Simulation summary

Crystal	Space group	Case	Functional	Remark	Result	experiment
Na2Au3TlAs2	R-3m	-	r2SCAN	-	ρ 8.71 g/cm³; cohesive energy Ec 2.87 eV atom⁻¹; DOS at EF 0.03 per eV per atom	-
triclinic cesium lead oxide (Cs2PbO2)	P-1	-	derived from G0W0@HSE06	-	one-shot GW bandgap correction ΔEg on top of HSE06 0.98 eV	-
hexagonal Ti2AsSe	P-6m2	-	PBEsol	-	formation energy from the elements -1.07 eV atom⁻¹	-
tetragonal intermetallic NbRuPtTi	P4mm	-	PBE	doubtful	mean density of states in a window of roughly ±0.2 eV centred on EF 0.479 states/eV per atom	-
ω-titanium	-	-	PBE	-	min. optical phonon freq. at Γ (imag. as negative) 137.7 1/cm	-
SnSSe	-	freestanding sheet, two monolayers in the same orientation, sulfur above selenium	optB86b-vdW	doubtful	ionization potential 5.81 eV	-
tetragonal calcium lead telluride (CaPbTe2)	P4/mmm	-	PBEsol	-	GH 23.59 GPa; Young's modulus (Voigt–Reuss–Hill average) 59.74 GPa; largest normal-mode wavenumber at the simulation cell's Brillouin-zone center 155.6 1/cm; Poisson's ratio νH in the Hill approximation 0.266; polycrystalline P-wave velocity 3.402 km s⁻¹; transverse wave speed cT in a polycrystalline solid 1.921 km s⁻¹	-
B2S2Te	P-3m1	sheet, 1 layer	PBE+D3(BJ)	-	cleavage energy 0.44 J/m²	-
Co7O12	R3	-	r2SCAN+rVV10	-	maximum local magnetic moment 0.43 μB; magnetic polarization J 0.21 T; min(E_non-FM) − EFM 12 meV per magnetic atom	-
zinc-blende ZnS	F-43m	-1.2% biaxial strain in the (001) plane	PBEsol	-	K0 83 GPa	unstrained ZnS (β, F-43m): bulk modulus = 76.6 GPa
monoclinic intermetallic TaTiMo2	P2/m	-	PBEsol	-	ρ 10.97 g/cm³; average nearest-neighbor distance 2.694 Å; lattice parameter along the a axis 2.802 Å; cell parameter along the b axis 4.363 Å; c lattice constant 5.271 Å; interaxial angle β in the conventional cell 98.96 degrees	-
tetragonal intermetallic Mo3Al5	P4/mmm	at the lattice parameters of Nb3Al5	PBEsol	-	mean density of states in a window of roughly ±0.2 eV centred on EF 0.905 states/eV per atom	-
trigonal LiNbTeO6	P312	-	vdW-DF-cx	-	formation energy from the elements -1.84 eV atom⁻¹	-
anticotunnite cesium sulfide	-	-	r2SCAN+rVV10	-	calculated energy band gap 2.80 eV	-
orthorhombic Sc(SCN)Cl2	Pmc2_1	-	r2SCAN+rVV10	-	ρ 2.25 g/cm³; energy above the lowest-energy combination of other phases 135 meV per atom; cohesive energy Ec 5.03 eV atom⁻¹	-
cubic intermetallic Sc2RhIr	Fm-3m	-	r2SCAN	-	net magnetic moment μ 0.00 μ_B/atom	-
orthorhombic cobalt vanadium oxide (CoVO4)	Cmcm	element: Li	r2SCAN+U+rVV10	-	avg. E_bind of interstitial Li 4.03 eV atom⁻¹; average Li intercalation voltage 4.03 V; relative volume change on filling with lithium 18.0 %; number of Li atoms inserted per formula unit 1; ΔE vs. competing phases (Li-filled host) 12 meV per atom	-
orthorhombic bismuth selenobromide (BiSeBr)	Pnma	-	vdW-DF3-opt2	-	ρ 6.90 g/cm³; energy above the lowest-energy combination of other phases -17 meV per atom	density = 6.94 g/cm³ (298 K, X-ray)
hexagonal barium rhodium boride (BaRh6B4)	P6/mmm	-	r2SCAN	-	ρ 8.38 g/cm³; DOS at EF 0.25 per eV per atom	-
tetragonal cesium nickel fluoride (Cs3NiF5)	P4/mmm	element: Ni	PBEsol+U+V (U and V by linear response)	-	highest PBEsol+U+V on-site magnetic moment 1.72 μB	-
beta-HGaO2	Pmn21	-	PBE	-	CBM effective mass 0.29 m₀	-
marcasite-type ruthenium diphosphide	-	-	PET-OMAD, Reuss's bound at 300 K (on a structure that the potential relaxed and DFT didn't)	-	KR (300 K, MLIP) 174 GPa	-
tetragonal NH4BI4	I4_1/a	-	r2SCAN	-	ρ 3.56 g/cm³; cohesive energy Ec 2.83 eV atom⁻¹	-
CsNiS2	Immm	-	r2SCAN+rVV10	-	ρ 3.89 g/cm³; energy above the lowest-energy combination of other phases 97 meV per atom; cohesive energy Ec 3.77 eV atom⁻¹	-